Calculated properties

* Nb$_{2}$WMoSi$_{8}$ in #35: DFT-PBEsol unit cell volume 333.3 Å³, number of formula units Z 2
* SrPt$_{3}$Si in #99: DFT-PBEsol volume of the conventional unit cell 91.50 Å³, number of atoms in the cell 5
* TiNbGe in P4/nmm: DFT-r2SCAN unit cell volume (Z = 2) 98.06 Å³, volume per atom 16.34 Å³
* MgCdS$_{2}$ in #160: HSE06+D3 conventional cell volume (hexagonal axes) 248.3 Å³, number of formula units Z 3
* KLaTi$_{2}$O$_{6}$ in #225: PET-OMAD-S (machine-learned potential) unit cell volume (Z = 4) 473.3 Å³
* CuInPb$_{2}$ in #63: DFT-r2SCAN unit cell volume 802.2 Å³, number of formula units Z 8, volume per atom 25.07 Å³
* Mn$_{6}$CN$_{2}$ in #162: DFT-r2SCAN cell volume 98.37 Å³, number of atoms in the cell 9
* Se5O in C2: PBE+D3(BJ) unit cell volume (12 atoms) 276.9 Å³
* BaPdHgIn in #160: DFT-HSE06 cell volume V (hexagonal axes) 351.2 Å³, number of formula units Z 3
* Sn$_{3}$Se$_{2}$S$_{4}$ in #2: r²SCAN+D3(BJ) conventional cell volume (9 atoms) 217.2 Å³
* Zr$_{4}$NiCuP$_{2}$ in #6: DFT-r2SCAN unit cell volume 135.2 Å³, number of atoms in the cell 8, volume per atom 16.90 Å³
* BaS in #194: PET-OMat-S (machine-learned potential) cell volume V 132.3 Å³, number of formula units Z 2
* ordered HgSe$_{0.8}$Te$_{0.2}$ in #160: Stillinger-Weber (force field) unit cell volume (hexagonal axes, 30 atoms) 875.7 Å³, volume per atom 29.19 Å³
* RaCr$_{2}$VO$_{6}$ in #63: r²SCAN+U volume of the unit cell (40 atoms) 573.2 Å³, volume per atom 14.33 Å³
* SiB$_{3}$ in #10: DFT-r2SCAN unit cell volume (16 atoms) 162.9 Å³
* Li4Fe3NiO8 in R-3m: DFT-PBEsol unit-cell volume (hexagonal axes, 48 atoms) 387.6 Å³, volume per atom 8.074 Å³
* 6H-BaTiO$_{3}$: rigid-ion Morse (force field) unit cell volume (30 atoms) 399.3 Å³, volume per atom 13.31 Å³
* CsYScI$_{6}$ in #5: r²SCAN+rVV10 unit-cell volume 858.6 Å³, number of atoms in the cell 18, volume per atom 47.70 Å³
* rock-salt SnTe: r²SCAN+rVV10 cell volume V (8 atoms) 253.4 Å³, volume per atom 31.68 Å³
* V3Mn in R-3m: DFT-r2SCAN cell volume (hexagonal axes, 12 atoms) 155.5 Å³
* Pd6NiIn5 in Immm: r²SCAN+rVV10 volume of the unit cell 395.1 Å³, number of atoms in the cell 24
* Ru$_{2}$VGa in #139: DFT-r2SCAN unit cell volume 213.3 Å³, number of atoms in the cell 16, volume per atom 13.33 Å³
* Cs$_{4}$Au$_{3}$F$_{13}$ in #5: DFT-PBEsol volume of the conventional unit cell 834.0 Å³, number of atoms in the cell 40
* KYSn in #62: DFT-PBE conventional cell volume 430.7 Å³, number of formula units Z 4
* RbCeON in #160: DFT-r2SCAN volume of the conventional unit cell (hexagonal axes, Z = 3) 225.5 Å³
* GaAl$_{3}$As$_{3}$Sb in #156: DFT-HSE06 volume of the conventional unit cell (8 atoms) 195.8 Å³
* NaLaTi$_{2}$O$_{6}$ in #123: DFT-PBEsol volume of the conventional unit cell (10 atoms) 115.6 Å³, volume per atom 11.56 Å³
* TiSn in #191: PET-OMat-S (machine-learned potential) unit cell volume 135.9 Å³, number of formula units Z 3
* Cd$_{5}$Te$_{4}$Se in #82: r²SCAN+rVV10 volume of the conventional unit cell 5334 Å³, number of formula units Z 16, volume per atom 33.34 Å³
* Li$_{2}$TiCl$_{6}$ in #148: rev-vdW-DF2 unit-cell volume (hexagonal axes, 27 atoms) 567.0 Å³, volume per atom 21.00 Å³
* MnSeTe in #156: r²SCAN+rVV10 unit-cell volume 70.45 Å³, number of formula units Z 1
* Si-II: DFT-PBEsol unit cell volume 60.05 Å³, number of atoms in the cell 4